DFT results

HgCsSbCl6 [P312, no. 149] / r²SCAN+rVV10 / unit cell volume 314.6 Å³ / number of atoms in the cell 9
SnS [P21/m, no. 11] / rev-vdW-DF2 / conventional cell volume (4 atoms) 96.85 Å³
rock-salt YAs [Fm-3m, no. 225] / LAK / cell volume 203.9 Å³ / number of formula units Z 4
Sn3TeS3Se2 [Cm, no. 8] / HSE06+D3(BJ) / volume of the unit cell 434.4 Å³ / number of formula units Z 2
NaMgF3 [Cmcm] / r2SCAN / conventional cell volume 219.6 Å³ / number of atoms in the cell 20
Al4N2PAs [P3m1, no. 156] / r²SCAN+SOC / conventional cell volume 123.7 Å³ / number of atoms in the cell 8
Sn3TeS2Se3 [P3m1, no. 156] / HSE06+D3(BJ) / volume of the unit cell (9 atoms) 220.1 Å³ / volume per atom 24.46 Å³
CsCl-type TlI [Pm-3m] / r²SCAN-L / volume of the conventional unit cell 77.10 Å³ / number of formula units Z 1 / volume per atom 38.55 Å³
Ga2Mn6C [Fm-3m, no. 225] / r2SCAN (remark: doubtful) / volume of the conventional unit cell 443.3 Å³ / number of formula units Z 4
CoMnNpP2 [I-4m2, no. 119] / r2SCAN / volume of the unit cell (10 atoms) 146.6 Å³ / volume per atom 14.66 Å³
Zn3CdSeTe2S [Pm, no. 6] / PBEsol / unit cell volume 205.1 Å³ / number of formula units Z 1 / volume per atom 25.63 Å³
rock-salt HfC [Fm-3m, no. 225] / r2SCAN / unit-cell volume (8 atoms) 99.52 Å³ / volume per atom 12.44 Å³
BaCaBi [P4/nmm] / PET-MAD-S 1.6 (machine-learned potential) / unit cell volume 231.3 Å³ / number of formula units Z 2
CoZn6MnN2 [I4/mmm, no. 139] / PET-OMat-S (machine-learned potential) / unit cell volume (Z = 2) 262.6 Å³ / volume per atom 13.13 Å³
SnLa2BaTe2 [Pmmn, no. 59] / r2SCAN / volume of the conventional unit cell (Z = 2) 457.7 Å³
Ru2YB2 [Fddd, no. 70] / PBE / unit cell volume (40 atoms) 576.0 Å³
Ni3O4 [Imma, no. 74] / r²SCAN+U+rVV10 / unit-cell volume (Z = 4) 271.0 Å³
CaSc2CSn [P4/mmm] / PET-OMAD-S (machine-learned potential) / cell volume V (Z = 1) 98.92 Å³
LaCaP [I4/mmm, no. 139] / r²SCAN+rVV10 / unit cell volume (Z = 4) 313.9 Å³
CuMoNbZr [F-43m, no. 216] / HSE06 / unit cell volume (Z = 4) 269.9 Å³ / volume per atom 16.87 Å³
SnHfSi2O8 [I-4m2, no. 119] / SevenNet-0+D3(BJ) (machine-learned potential) / volume of the unit cell 261.5 Å³ / number of atoms in the cell 24 / volume per atom 10.89 Å³
AlInSe3 [R-3c, no. 167] / PBEsol / cell volume V (hexagonal axes, Z = 6) 674.9 Å³ / volume per atom 22.50 Å³
MnSO7Se [P-3, no. 147] / r²SCAN+rVV10 / cell volume V (20 atoms) 244.8 Å³ / volume per atom 12.24 Å³
NbHf2Mg [Pmm2, no. 25] / PBEsol / cell volume (12 atoms) 241.4 Å³ / volume per atom 20.11 Å³
InGaBi2 [R3m] / LDA / unit cell volume (hexagonal axes, 12 atoms) 400.8 Å³
ordered Cd0.5Hg0.5Te [Cm, no. 8] / PET-OMAD-S (machine-learned potential) / unit cell volume (16 atoms) 551.1 Å³
Ba2ZrHfO6 [P4/mmm] / r2SCAN / conventional cell volume 146.5 Å³ / number of formula units Z 1
TaCu3Te4 [Fmm2, no. 42] / r2SCAN / cell volume 850.9 Å³ / number of atoms in the cell 32
CoPtMo [P21/m, no. 11] / MACE-MPA-0 (machine-learned potential) / unit cell volume 82.86 Å³ / number of formula units Z 2
In3Sc2YTe4S2 [C2, no. 5] / r2SCAN / unit cell volume 704.8 Å³ / number of atoms in the cell 24
ordered Hf0.5Zr0.5S2 [Pmmn, no. 59] / PBEsol / unit cell volume 238.0 Å³ / number of atoms in the cell 12
hexagonal Ag2O [P-3m1] / r2SCAN / unit cell volume 42.65 Å³ / number of atoms in the cell 3 / volume per atom 14.22 Å³